Computed values

| Compound | Space group | Theory | Spin moment of V [μB] |
|---|---|---|---|
| NaV2O5 | Pmmn | r²SCAN+U | 0.39 |